Calculated properties

According to HSE06 with r2SCAN's spin-orbit shift, a vertical SrFI/Bi2Te2Se heterostructure of monolayers has a calculated bandgap of SrFI of 5.42 eV.
According to HSE06 with r2SCAN's spin-orbit shift, GaS on BiBrTe has a calculated bandgap of GaS of 3.30 eV.